Simulation summary

formula & space group & functional & remark & K$_{0}$ [GPa] \\
\hline
cubic Rb$_{3}$GaH$_{6}$ & Fm-3m, cubic & PET-OMat-S (machine-learned potential) & - & 22 \\
tetragonal BaPr$_{2}$Sc$_{2}$O$_{7}$ & P4$_{2}$/mnm, tetragonal & r²SCAN & - & 145 \\
hexagonal TaW$_{3}$S$_{8}$ & P-6m2, hexagonal & GFN1-xTB (tight binding) & doubtful: it relaxed to a cell whose proportions differ from the given one's by over 8% & 62 \\
monoclinic Mg$_{2}$Sn$_{3}$O$_{8}$ & C2/m, monoclinic & r²SCAN & - & 128 \\
cubic ordered CsBr$_{0.25}$Cl$_{0.75}$ & Pm-3m, cubic & r²SCAN+rVV10 & - & 15 \\
orthorhombic MgVSiO$_{4}$ & Imma, orthorhombic & r²SCAN & - & 198 \\
tetragonal ordered Zr$_{0.5}$Ti$_{0.5}$Au$_{2}$ & P4/mmm, tetragonal & r²SCAN & - & 158 \\
monoclinic Li$_{4}$IrO$_{4}$ & C2/m, monoclinic & r²SCAN & - & 71 \\